Si27As4 [I-43m] by DFT (r2SCAN) => net moment 0.00 μB per formula unit
MnS2 [Pa-3] by DFT (PBE) (remark: other calculations of this phase find no net moment) => magnetic moment 1.01 μB per formula unit
zincblende RuC by hybrid DFT (HSE06) => magnetic moment 0.00 μB/formula unit
W4SiTe8 [F-43m] by r²SCAN+rVV10 => total spin moment per formula unit 0.00 μB